DFT results

Ba2Ag2O5 (space group Pbam, orthorhombic) | HSE | calculated min. direct gap: 0.63 eV | calculated electronic band gap Eg with SOC included: 0.29 eV
Al2Ge2O7 (space group C2/c, monoclinic) | GW (G₀W₀@r2SCAN) | calculated min. direct gap: 7.01 eV | quasiparticle residue at the top of the valence band: 0.80 | Z factor at the conduction band edge: 0.85 | calculated electronic band gap Eg with SOC included: 7.01 eV | calculated smallest direct gap including spin–orbit coupling (SOC): 7.01 eV
MgCdSe2 (space group P-4m2) | HSE | calculated min. direct gap: 2.45 eV
MgMnInO4 (space group P4122, tetragonal) | HSE | calculated min. direct gap: 2.65 eV
glaserite-type K3NaMo2O8 (space group P-3m1, trigonal) | HSE | calculated min. direct gap: 6.08 eV | calculated electronic band gap Eg with SOC included: 6.05 eV
CaN2Cl2 (space group C2/m) | HSE | calculated min. direct gap: 7.45 eV | calculated electronic band gap Eg with SOC included: 7.20 eV
TiCrFeAl (space group F-43m, cubic) | HSE | calculated min. direct gap: 2.01 eV
HgCd4Se5 (space group P3m1, trigonal) | HSE | calculated min. direct gap: 0.94 eV | calculated electronic band gap Eg with SOC included: 0.82 eV